DFT results

DFT (r2SCAN) gives LaSbO2Se (Cmcm) an energy separation ΔE to the next valence band of 0.06 eV.
DFT (PBEsol) gives GaGd4Hg2Pt (Pmmm, no. 47) (ε_[010] = -0.75%, uniaxial) an average volume per atom of 23 Å^3/atom.
DFT (r2SCAN) gives CaGaO6Te (P-31c, no. 163) a Ca-3d N(EF) per eV per Ca atom of 0.051, a Ga-4s N(EF) per eV per Ga atom of 0.00, a Ga-4p N(EF) per eV per Ga atom of 0.009, a Te-5s N(EF) per eV per Te atom of 0.001, a Te-5p N(EF) per eV per Te atom of 0.007 and an O-2p N(EF) per eV per O atom of 0.97.
DFT (r2SCAN) gives Al3Ir2PtZr3 (P-62m, no. 189) an average volume of zirconium atoms by Bader partitioning of 13.5 Å3, an average volume of iridium atoms by Bader partitioning of 30.0 Å3, an average volume of platinum atoms by Bader partitioning of 32.1 Å3 and an average volume of aluminum atoms by Bader partitioning of 8.2 Å3.